Calculated properties

Q: What does r2SCAN with HSE06 band edges give for aluminum on the silicon site in Lu2Si2O7 in C2/m (under the most favorable growth conditions for the defect)?
A: The defect formation energy at the valence band maximum (q = +2) is 1.95 eV, the defect formation energy at the valence band maximum (q = 0) is 2.19 eV and the defect formation energy at the valence band maximum (q = -1) is 3.54 eV.